First-principles data

Task: estimate the r²SCAN result for CoPd3 (space group Pm-3m).
Answer: electronic density of states at the Fermi level N(E_F) 0.84 per eV per atom

Q: What does r²SCAN give for V5S4 (space group I4/m, No. 87)?
A: The electronic density of states at the Fermi level N(E_F) is 0.29 per eV per atom.

Q: What does r²SCAN give for Mg3V2Al18 (space group Fd-3m)?
A: The electronic density of states at the Fermi level N(E_F) is 0.40 per eV per atom.

Task: estimate the r²SCAN result for Pt7Cu4 (space group P1, No. 1).
Answer: electronic density of states at the Fermi level N(E_F) 1.00 per eV per atom

Task: estimate the r²SCAN result for Pd8Bi2Sb (space group C2/m, No. 12).
Answer: electronic density of states at the Fermi level N(E_F) 0.42 per eV per atom

Task: estimate the r²SCAN result for LaPd2Sb (space group R-3m, No. 166).
Answer: electronic density of states at the Fermi level N(E_F) 0.35 per eV per atom

Q: What does r²SCAN give for CaRh3Si7 (space group R-3c)?
A: The electronic density of states at the Fermi level N(E_F) is 0.23 per eV per atom.

Task: estimate the r²SCAN result for Ti4VBi2 (space group I4/mcm, No. 140).
Answer: electronic density of states at the Fermi level N(E_F) 0.85 per eV per atom